- Ge2NbSb2V (P4mm): DFT (r2SCAN) elastic constant C11 236 GPa, elastic constant C12 75.4 GPa, elastic constant C13 66.1 GPa, elastic constant C33 269 GPa, elastic constant C44 92.1 GPa, elastic constant C66 115 GPa
- glassy O-Si (33.3 at.% Si, balance O), Eu dopant on a Si site (Eu_Si), site-to-site average: hybrid DFT (HSE06) (remark: this method missed its lab check; a learned potential made the glass; HSE06 spreads holes too much in silica; often inside a band) Et − EV, vertical transition -1 → -2 8.10 eV, E_CBM − ε_vert(-1→-2) -0.61 eV
- Ba2Bi2O5 (100) on Cu2MgSiS4 (010): r2SCAN+rVV10 separation work 0.619 J m-2, shortest nearest-neighbor distance across the interface 1.63 angstrom, interface dipole barrier -2.55 eV
- AsTa (I4_1md), W dopant on an As site (W_As), 10% W doping: DFT (r2SCAN) a 3.514 angstrom, lattice constant c 11.30 angstrom, ⟨d⟩ from the doped site to its 6 NNs 2.667 angstrom, relative change in mean atomic volume 0.486 %
- Hf2AlSi (Amm2): r2SCAN with the coupling to phonons electronic specific heat coefficient γ calculated with r2SCAN 5.67 mJ/(mol K²)
- GaNi6Sc2 (C2/m): DFT (r2SCAN) main component Vzz of the EFG tensor at Sc 1.04 ×10²¹ V/m², electric field gradient asymmetry η at the scandium nucleus 0.03, magnitude of CQ(Sc) 5.52 MHz, highest nuclear quadrupole resonance frequency of scandium 1.18 MHz, main component Vzz of the EFG tensor at Ga -7.62 ×10²¹ V/m², electric field gradient asymmetry η at the gallium nucleus 0.13
- C14H11DyN2O11 (P-1): r2SCAN+rVV10 (remark: 4f levels left out) convex hull distance ΔE_hull 159 meV atom⁻¹, ρ_calc 2.41 g cm⁻³
- Na4Pu3ScSe8 (R-3m): r2SCAN+rVV10 spacing between the uppermost valence band and the next one of like spin 0.00 eV, absolute VBM↑–VBM↓ separation 1.26 eV
- TlLaCr2O8 (P4/nnc): DFT (r2SCAN) magnitude of CQ(O) 2.18 MHz, highest nuclear quadrupole resonance frequency of oxygen 0.633 MHz
- AgInMg5 (P4/mmm): DFT (r2SCAN) Ag 4d PDOS per atom integrated over occupied states 9.9, centre of gravity of the occupied Ag 4d states with respect to the Fermi energy -5.64 eV, In 5s PDOS per atom integrated over occupied states 1.7, centre of gravity of the occupied In 5s states with respect to the Fermi energy -5.56 eV, In 5p PDOS per atom integrated over occupied states 3.6, centre of gravity of the occupied In 5p states with respect to the Fermi energy -2.53 eV
- Li2CaCrO4 (I-42m): hybrid DFT (HSE06) computed min. direct gap 4.16 eV
- Ga3La2Pt4Si (P-4m2): DFT (r2SCAN) La 5d PDOS per atom integrated over occupied states 2.1, centre of gravity of the occupied La 5d states with respect to the Fermi energy -2.82 eV, La 4f PDOS per atom integrated over occupied states 0.2, centre of gravity of the occupied La 4f states with respect to the Fermi energy -2.08 eV, Pt 5d PDOS per atom integrated over occupied states 8.9, centre of gravity of the occupied Pt 5d states with respect to the Fermi energy -3.73 eV
- Cs2S3V (Cmcm): r2SCAN+rVV10 minimum vanadium–sulfur bond distance d_min 2.17 angstrom, minimum cesium–sulfur bond distance d_min 3.46 angstrom
- SrZrTeO6 (P312): DFT (r2SCAN) effective mass of electrons 0.58 m_0
- Ag6TaVSe8 (P-4m2): r2SCAN+rVV10 average atomic basin volume of silver from Bader analysis 23.2 Å^3, average atomic basin volume of tantalum from Bader analysis 15.2 Å^3, average atomic basin volume of vanadium from Bader analysis 10.9 Å^3, average atomic basin volume of selenium from Bader analysis 34.9 Å^3
- CaFeGaO4 (001) surface (Cmcm), terminated by half a layer of CaO2 over FeGaO2, CaO2, FeGaO2, CaO2, FeGaO2, CaO2 and FeGaO2: r2SCAN+U local moment on the iron atoms nearest the surface 3.77 Bohr magnetons
- C2S2Sc3Ti (P3m1): DFT (r2SCAN) Sc 3d PDOS per atom integrated over occupied states 1.8, Ti 3d PDOS per atom integrated over occupied states 2.7, centre of gravity of the occupied Ti 3d states with respect to the Fermi energy -3.12 eV, C 2p PDOS per atom integrated over occupied states 3.5, centre of gravity of the occupied C 2p states with respect to the Fermi energy -2.48 eV, S 3p PDOS per atom integrated over occupied states 4.8
- AsGe2Sr5 (I4/mcm): DFT (r2SCAN) logarithmic volume derivative of the magnetic moment -0.16, inverse volume compressibility 34.6 GPa
- CsCuHfTe2Se (P21/m): r2SCAN+rVV10 Cs 5p PDOS per atom integrated over occupied states 6.0, occupied Cs 5p band center relative to the valence band maximum -9.64 eV, Cu 3d PDOS per atom integrated over occupied states 9.8, occupied Cu 3d band center relative to the valence band maximum -2.77 eV, Hf 5d PDOS per atom integrated over occupied states 2.8, Te 5s PDOS per atom integrated over occupied states 1.8
- GaSm3 (Pm-3m): DFT (r2SCAN) real dielectric function ε1(633 nm) -10, dielectric loss factor ε″ at 633 nm wavelength 30
- GaNb6Pt (I4/mmm): DFT (r2SCAN) Ga 4p PDOS per atom integrated over occupied states 2.3, centre of gravity of the occupied Ga 4p states with respect to the Fermi energy -2.80 eV
- half-Heusler IrSbZr: DFT (r2SCAN) Zr root mean square displacement (1D RMSD) at 0 K 0.033 angstrom, Ir root mean square displacement (1D RMSD) at 0 K 0.028 angstrom, Sb root mean square displacement (1D RMSD) at 0 K 0.031 angstrom
- Cu2GePd8 (C2/m): DFT (r2SCAN) elastic constant C11 259 GPa, elastic constant C12 145 GPa, elastic constant C13 124 GPa, elastic constant C22 195 GPa, elastic constant C23 159 GPa, elastic constant C33 254 GPa
- Y3PtGa3Sn2 (P-62m): DFT-PBEsol cell volume per atom 21.5 Å³/atom